| Formula | Symmetry | System | Theory | Surface energy σ [J/m2] |
|---|---|---|---|---|
| InGaTe3 | C2 | (100) surface, 12.8 Å film | DFT (PBEsol) | 0.30 |
| CrGaO₃(001) surface | C2/c | - | r2SCAN+U | 1.39 |
| Al₂Ba₃Si₂(013) surface | Immm | outermost layer Ba, subsurface Al | r2SCAN meta-GGA | 0.72 |
| Ga₄Mg₇Sr₃(031) surface | Immm | - | r2SCAN meta-GGA | 0.79 |
| LiPt5Cu3 | Pmmm | (031) surface | r2SCAN meta-GGA | 1.52 |
| CuV2O6 | P-1 | (011) surface | r2SCAN meta-GGA | 0.52 |
| Cu2HgSiS4 | I-42m | (100) surface, 5.4 Å film | r2SCAN meta-GGA | 0.63 |
| Mg₄Se₅Zn(112̄0) surface | R3m | outermost layer Mg4Se5Zn, subsurface Mg4Se5Zn | r2SCAN+rVV10 | 0.60 |
| β-pyrochlore CsO₆W₂(111) surface | - | - | r2SCAN meta-GGA | 0.71 |
| MgAu4Al | C2/m | (001) surface, ending in half a plane of Al over Au | r2SCAN meta-GGA | 1.08 |
| CuYZn₄(112̄1) surface | P6̄m2 | - | DFT (PBEsol) | 1.44 |
| CaSnTe₂(001) surface | P4/nmm | - | r2SCAN+rVV10 | 0.33 |